First-principles data

Compound; Symmetry; Theory; Result
Ba4Pt5P5; Cmcm; DFT-r2SCAN; "E_above_hull 123 meV/atom; cohesive energy per atom 4.88 eV atom⁻¹; N(EF) 0.36 per eV per atom; γ_band 11.8 mJ/(mol K²); ρ 9.00 g/cm3; ΔEf with SOC -1.033 eV atom⁻¹"
La2Cr2C2N; C2/m; DFT-r2SCAN; "E_above_hull 99 meV/atom; cohesive energy per atom 5.47 eV atom⁻¹; N(EF) 0.52 per eV per atom; γ_band 8.61 mJ/(mol K²); ρ 6.88 g/cm3"